According to DFT (r2SCAN), Sr8Mg40Ge16B in Fmmm (no spin) has a ρ_calc of 3.13 g cm⁻³, a cohesive energy per atom of 2.62 eV per atom and a N(EF) of 0.27 per eV per atom. At the a learned potential level, amorphous Mg–Si–Al–La–O (15.3 at.% Mg, 13.7 at.% Si, 5.6 at.% Al, 5.6 at.% La and 59.7 at.% O) shows a volumetric mass density of 3.400 g cm⁻³, a number density of atoms of 77.313 atoms/nm³ and a mean coordination number (CN) of cations of 4.831.